Calculated properties

1. GaFe4Zr in F-43m, no. 216: r2SCAN+SOC Zr orbital magnetic moment (spin quantization axis along a) -0.018 μB, Fe orbital magnetic moment (spin quantization axis along a) 0.043 μB
2. orthorhombic perovskite FeSmO3, r2SCAN+U relaxed structure: B3LYP (remark: 4f levels left out) calculated minimum vertical gap between the valence and conduction bands 3.53 eV [experimental value: optical gap 2.06 eV]
3. Rb2Sn(IO3)6 in R-3: DFT-r2SCAN mh* (ab plane) 9.4 m₀, c-axis hole mass mh,c 9.4 m₀
4. C40 TaSi2 in P6422, no. 181: BLYP magnetization M 0.0 μB per atom
5. InAlMn2 in P4/mmm, no. 123: DFT-HSE06 calculated VBM–CBM gap 0.0 eV
6. Ag2SrTe2 in P-3m1, no. 164: LDA (VWN) hole eff. mass (directional harmonic avg.) 0.170 m₀
7. Y2Cu7Al in P-4m2: DFT-r2SCAN mean Bader atomic volume of yttrium 15.4 Å³, mean Bader atomic volume of copper 16.9 Å³, mean Bader atomic volume of aluminum 10.5 Å³
8. BaMg3(CO3)4 in R32, Ba vacancy, in the growth that favours it most: r2SCAN with HSE06 band edges (remark: further charges may be stable) defect formation energy of the -1 charge state for EF at the valence band edge 3.01 eV, defect formation energy of the -2 charge state for EF at the valence band edge 5.08 eV